Simulation summary

## AgAsS in Pnma
r2SCAN results
formation energy: -0.12 eV atom⁻¹

## AgBF4 in Pnma
r2SCAN results
m*h,a: 6.3 m_0
hole effective mass along b: 19 m_0

## film of AgAlO2(10-10) on Ge(110)
r²SCAN+rVV10 results
ideal work of separation: 0.776 J/m²
shortest distance across the interface: 1.95 Å
potential step due to the interface dipole: -0.285 eV

## InTaO4 in I41md
r2SCAN results
Ta NQCC (absolute value): 1159 MHz
highest-frequency Ta NQR line: 226 MHz

## Ti2Mn4Ga3 in C2/m
r2SCAN results
average net Bader charge per Ti atom: 1.04 e
average net Bader charge per Mn atom: -0.01 e
average net Bader charge per Ga atom: -0.68 e

## Y4Ga2S in C2/m
r2SCAN results
number of electrons in occupied 3p states per S atom: 4.6
centroid of the occupied S 3p PDOS (EF = 0): -5.08 eV

## Sm3CuSiS7 in P63
r2SCAN results
average electron effective mass: 0.83 m_0

## CaSiO3-walstromite, palladium atom occupying a silicon lattice site (PdSi) (site 2 of 3), 1 in every 6 substituted
AM05 results
remark: doubtful
calculated largest eigenvalue gap in the neighborhood of the Fermi level: 1.658 eV

## CsLiPuCl4 in P21/m
r²SCAN+rVV10 shifted to the HSE06 gap results
real part of the refractive index for E ∥ b at 589 nm: 1.27
589 nm index of refraction with vibration direction approximately normal to (100): 1.88
principal refractive index at 589 nm (axis inclined 10° to c): 1.93

## Sr(ClO4)2·4H2O in P-1, n-type carriers
HSE06 with spin–orbit coupling results
thermopower S with 1e+18 carriers/cm³ at 900 K: -560 uV/K
thermopower S with 1e+19 carriers/cm³ at 900 K: -363 uV/K
thermopower S with 1e+20 carriers/cm³ at 900 K: -178 uV/K

## BaZr2F10 in C2/c, valence-band holes
HSE06 with spin–orbit coupling results
remark: The holes are so heavy that they may hop rather than move in bands, which the calculation assumes
thermopower S with 1e+18 carriers/cm³ at 900 K: 881 uV/K
thermopower S with 1e+19 carriers/cm³ at 900 K: 683 uV/K
thermopower S with 1e+20 carriers/cm³ at 900 K: 484 uV/K
thermopower S with 1e+21 carriers/cm³ at 900 K: 288 uV/K

## Ca4Ni2Zn3 in C2/m
r2SCAN results
remark: metallic, and in good metals electrons carry most of the heat
B/G: 1.90
longitudinal wave speed cL: 4.22 km s⁻¹
transverse acoustic velocity: 2.35 km s⁻¹
average sound velocity: 2.61 km s⁻¹
characteristic Debye temperature Θ: 276 K
minimum phonon thermal conductivity: 0.62 W/m-K

## HfZnPN in R-3m
r2SCAN results
cohesive energy including spin-orbit coupling: 5.00 eV atom⁻¹

## amorphous Si3N4, interstitial Na, mean over sites
r2SCAN results
remark: the same calculation in HSE06 failed its lab check in oxides; a learned potential made the glass
E(0/+) - E_VBM: 2.12 eV

## AgAu2InTe4 in I-42m
r²SCAN+rVV10 results
formation energy: -0.09 eV atom⁻¹

## LaCu2Zn in P63/mmc
r2SCAN results
number of electrons in occupied 3d states per Zn atom: 10
centroid of the occupied Zn 3d PDOS (EF = 0): -7.40 eV

## CaPt5B2 in Immm
r2SCAN results
L* (CIELAB colour): 81
a*: 1
yellowness (b*): 2
C*ab: 2

## ordered ZnS0.4Se0.2Te0.4 in Cm, (001) biaxial strain, ε = +2%
GW (G₀W₀@r²SCAN) results
calculated E_gap: 2.25 eV

## GaMoTe2 in P1
r²SCAN+rVV10 results
density ρ: 5.76 g cm⁻³
signed distance to the hull of all other phases (positive above): 49 meV per atom
cohesive energy (E_coh): 3.80 eV atom⁻¹
total DOS at the Fermi energy: 0.24 per eV per atom

## Na2SeS4 in P21/c
HSE06+D3 results
calculated smallest direct gap: 2.18 eV
calculated band gap including spin-orbit coupling: 2.16 eV
density ρ: 2.72 g cm⁻³
signed distance to the hull of all other phases (positive above): 37 meV per atom

## CdLuAsS in R3m
AM05 results
frequency of the lowest Γ-point optical mode (negative values denote imaginary frequencies): 31.46 cm^-1

## junction between β-Ga2O3 and β-Al0.75In0.5Ga0.75O3, coherently strained to (010)-oriented β-Al0.75In0.5Ga0.75O3
a dielectric-dependent hybrid with spin–orbit coupling results
conduction-band edge of β-Al0.75In0.5Ga0.75O3 above that of β-Ga2O3: 0.065 eV
calculated band gap of β-Ga2O3: 4.866 eV
calculated band gap of β-Al0.75In0.5Ga0.75O3: 4.952 eV

## La5AlSi2O13 in Pm
r2SCAN results
shear modulus μ: 55.9 GPa
elastic modulus (E): 146 GPa
Poisson coefficient: 0.31
density ρ: 5.49 g cm⁻³
bulk modulus of elasticity: 127 GPa
universal anisotropy: 0.08

## orthorhombic LaScO3
r2SCAN results
shear modulus μ: 86 GPa
elastic modulus (E): 221 GPa